Calculated properties

Within HSE06+BSE, Na3BiO4 (I4/mmm, no. 139) is found to have a binding energy of the first direct exciton of 0.594 eV.
tetragonal SrZrO3 (I4/mcm, no. 140) was studied in HSE06+BSE, where its binding energy of the first direct exciton equals 0.557 eV and its refractive index n at 589 nm with electron-hole interaction equals 2.182.
Within HSE06+BSE, Cs2RbLaF6 (Fm-3m, no. 225) (remark: doubtful) is found to have a binding energy of the first direct exciton of 1.985 eV, an optical gap (lowest bright exciton) of 6.457 eV and a refractive index n at 589 nm with electron-hole interaction of 1.500.
CaSnC2O6 (R-3, no. 148) was studied in G0W0+BSE, where its binding energy of the first direct exciton equals 0.952 eV, its optical gap (lowest bright exciton) equals 5.195 eV and its refractive index n at 589 nm with electron-hole interaction equals 1.911.
As measured, unstrained SrWO4 (I41/a) has a refractive index of 1.8618 (at 589 nm, in the basal plane). Within HSE06+BSE, scheelite SrWO4 (I41/a, no. 88) (+0.75% uniaxial strain along [110]) is found to have a binding energy of the first direct exciton of 1.805 eV, an optical gap (lowest bright exciton) of 4.592 eV and a refractive index n at 589 nm with electron-hole interaction of 1.947.
Within HSE06+BSE, BaCN2 (C2/m) is found to have a binding energy of the first direct exciton of 0.877 eV and a refractive index n at 589 nm with electron-hole interaction of 1.915.
Within HSE06+BSE, Lu2Ti2O7 (C2/m, no. 12) (-3% uniaxial strain along [001]) (remark: doubtful) is found to have a binding energy of the first direct exciton of 1.078 eV, an optical gap (lowest bright exciton) of 4.691 eV and a refractive index n at 589 nm with electron-hole interaction of 2.081.
Experiment gives Xe (solid, Fm-3m) an exciton binding energy of 1.02 eV (depends on the exciton model applied) and a refractive index of 1.485 (at 589 nm, 80 K). Xe (Im-3m, no. 229) was studied in HSE06+BSE, where its binding energy of the first direct exciton equals 1.555 eV, its optical gap (lowest bright exciton) equals 5.824 eV and its refractive index n at 589 nm with electron-hole interaction equals 1.590.
Sc2Si4O11 (P-1, no. 2) was studied in G0W0+BSE, where its binding energy of the first direct exciton equals 1.709 eV, its optical gap (lowest bright exciton) equals 6.346 eV and its refractive index n at 589 nm with electron-hole interaction equals 1.605.
Within HSE06+BSE, XeC2O4F2 (C2/m, no. 12) (-4.5% biaxial strain in the (100) plane) is found to have a binding energy of the first direct exciton of 3.828 eV.
Within HSE06+BSE, Cs2SrPbCl6 (Fm-3m, no. 225) is found to have a binding energy of the first direct exciton of 0.819 eV, an optical gap (lowest bright exciton) of 4.489 eV and a refractive index n at 589 nm with electron-hole interaction of 1.884.
Within HSE06+BSE, RbKMgH4 (I4mm, no. 107) (at 10 GPa) is found to have a binding energy of the first direct exciton of 0.506 eV and a refractive index n at 589 nm with electron-hole interaction of 2.038.
SrTiF6 (R-3m, no. 166) (-1.5% biaxial strain in the (0001) plane) was studied in HSE06+BSE, where its binding energy of the first direct exciton equals 2.815 eV, its optical gap (lowest bright exciton) equals 4.545 eV and its refractive index n at 589 nm with electron-hole interaction equals 1.671.
Tl2SnF2Cl4 (C2/m, no. 12) (+1% biaxial strain in the (001) plane) was studied in HSE06+BSE, where its binding energy of the first direct exciton equals 0.974 eV, its optical gap (lowest bright exciton) equals 3.684 eV and its refractive index n at 589 nm with electron-hole interaction equals 2.123.
Within evGW0+BSE, Na3TaF8 (C2/c) (at 2 GPa) is found to have a binding energy of the first direct exciton of 3.373 eV, an optical gap (lowest bright exciton) of 8.087 eV and a refractive index n at 589 nm with electron-hole interaction of 1.453.
SeOCl2 (Pca21) was studied in HSE06+BSE, where its binding energy of the first direct exciton equals 2.097 eV and its optical gap (lowest bright exciton) equals 3.302 eV.
In experiments on unstrained GeO2 (quartz, P3121), the refractive index is 1.735. Within HSE06+BSE, alpha-quartz GeO2 (P3121, no. 152) (+1.6% uniaxial strain along [1-100], other dimensions held) is found to have a binding energy of the first direct exciton of 0.794 eV and a refractive index n at 589 nm with electron-hole interaction of 1.838.
Ba3V2O8 (R-3m, no. 166) (+1.5% uniaxial strain along [1-100], other dimensions held) was studied in HSE06+BSE, where its binding energy of the first direct exciton equals 1.980 eV and its refractive index n at 589 nm with electron-hole interaction equals 1.993.
TiGeO4 (C2/m, no. 12) was studied in HSE06+BSE, where its binding energy of the first direct exciton equals 0.792 eV, its optical gap (lowest bright exciton) equals 4.263 eV and its refractive index n at 589 nm with electron-hole interaction equals 2.302.
Within HSE06+BSE, BaSnF6 (R-3m, no. 166) (on the lattice of BaIrF6) is found to have a binding energy of the first direct exciton of 2.070 eV, an optical gap (lowest bright exciton) of 6.265 eV and a refractive index n at 589 nm with electron-hole interaction of 1.595.
COSe (R3m, no. 160) was studied in HSE06+BSE, where its binding energy of the first direct exciton equals 3.764 eV and its optical gap (lowest bright exciton) equals 4.027 eV.
Within HSE06+BSE, Ti3CO8 (P1) is found to have a binding energy of the first direct exciton of 1.448 eV, an optical gap (lowest bright exciton) of 3.725 eV and a refractive index n at 589 nm with electron-hole interaction of 1.866.
Ca3WO6 (C2/m, no. 12) (+3% uniaxial strain along [100], other dimensions held) was studied in HSE06+BSE, where its binding energy of the first direct exciton equals 1.179 eV, its optical gap (lowest bright exciton) equals 3.938 eV and its refractive index n at 589 nm with electron-hole interaction equals 2.173.
elpasolite K2NaInF6 was studied in G0W0+BSE, where its binding energy of the first direct exciton equals 2.203 eV, its optical gap (lowest bright exciton) equals 7.906 eV and its refractive index n at 589 nm with electron-hole interaction equals 1.421.
CS2 (P42/mnm, no. 136) was studied in HSE06+BSE, where its binding energy of the first direct exciton equals 2.869 eV and its optical gap (lowest bright exciton) equals 3.226 eV.
As measured, unstrained SrAl2Si2O8 (phase not stated) has a refractive index of 1.574 (at 589 nm, least principal value). Within HSE06+BSE, SrAl2Si2O8 (P-3) (on the lattice of BaAl2Si2O8) is found to have a binding energy of the first direct exciton of 1.006 eV, an optical gap (lowest bright exciton) of 5.533 eV and a refractive index n at 589 nm with electron-hole interaction of 1.651.
Within HSE06+BSE, KLuO2 (P63/mmc, no. 194) (at 5 GPa) (remark: doubtful) is found to have a binding energy of the first direct exciton of 0.786 eV, an optical gap (lowest bright exciton) of 5.108 eV and a refractive index n at 589 nm with electron-hole interaction of 1.931.
When Ba0.5Sr0.5TiO3 (alloy, Pm-3m) is measured, the refractive index is 2.45 (film, at 470 nm, 298 K). Within HSE06+BSE, BaSrTi2O6 (Imm2) is found to have a binding energy of the first direct exciton of 0.380 eV and a refractive index n at 589 nm with electron-hole interaction of 2.466.
Within HSE06+BSE, Cs2GeF2Cl4 (I4/mmm) (+3% biaxial strain in the (001) plane) is found to have a binding energy of the first direct exciton of 1.938 eV, an optical gap (lowest bright exciton) of 3.482 eV and a refractive index n at 589 nm with electron-hole interaction of 1.719.
Within HSE06+BSE, FrAgSnCl2F4 (C2, no. 5) (+1.6% biaxial strain in the (001) plane) is found to have a binding energy of the first direct exciton of 2.136 eV.
Experiment gives unstrained BeO (bromellite (wurtzite type), P63mc) a refractive index of 1.719 (at 589 nm). Experiment gives unstrained BeO (wurtzite, P63mc) an exciton binding energy of 0.175 eV. alpha-BeO (+3.6% shear strain between [11-20] and [0001]) was studied in HSE06+BSE, where its binding energy of the first direct exciton equals 0.652 eV, its optical gap (lowest bright exciton) equals 8.787 eV and its refractive index n at 589 nm with electron-hole interaction equals 1.792.
Within HSE06+BSE, CCl3F3Si (C2/m) is found to have a binding energy of the first direct exciton of 3.140 eV, an optical gap (lowest bright exciton) of 5.200 eV and a refractive index n at 589 nm with electron-hole interaction of 1.597.